Simulation summary

Compound & Case & Method & Remark & Result \\
\hline
amorphous GeO2 & H on O's site & DFT-HSE06 & this method missed its lab check; a learned potential made the glass & standard deviation of the site distribution of vertical levels for the 0 to +1 transition, referenced to the valence band top 0.17 eV; standard deviation of the site distribution of vertical levels for the -1 to 0 transition, referenced to the valence band top 0.14 eV \\
amorphous Ta2O5 & Ge substitutional on Ta (Ge_Ta) & DFT-HSE06 & this method missed its lab check; a learned potential made the glass & standard deviation of the site distribution of vertical levels for the 0 to -1 transition, referenced to the valence band top 0.39 eV; standard deviation of the site distribution of vertical levels for the -2 to -1 transition, referenced to the valence band top 0.61 eV; standard deviation of the site distribution of vertical levels for the -3 to -2 transition, referenced to the valence band top 0.32 eV \\
amorphous ZrO2 & Rh substitutional on Zr (Rh_Zr) & DFT-HSE06 & this method missed its lab check; a learned potential made the glass & standard deviation of the site distribution of vertical levels for the +1 to 0 transition, referenced to the valence band top 1.17 eV; standard deviation of the site distribution of vertical levels for the 0 to +1 transition, referenced to the valence band top 0.12 eV; standard deviation of the site distribution of vertical levels for the 0 to -1 transition, referenced to the valence band top 0.27 eV; standard deviation of the site distribution of vertical levels for the -1 to 0 transition, referenced to the valence band top 0.19 eV; standard deviation of the site distribution of vertical levels for the -1 to -2 transition, referenced to the valence band top 0.16 eV; standard deviation of the site distribution of vertical levels for the -2 to -1 transition, referenced to the valence band top 0.22 eV \\
amorphous SiO2 & Sc substitutional on Si (Sc_Si) & DFT-HSE06 & this method missed its lab check; a learned potential made the glass; HSE06 spreads holes too much in silica & standard deviation of the site distribution of vertical levels for the 0 to -1 transition, referenced to the valence band top 0.40 eV; standard deviation of the site distribution of vertical levels for the -1 to 0 transition, referenced to the valence band top 0.14 eV \\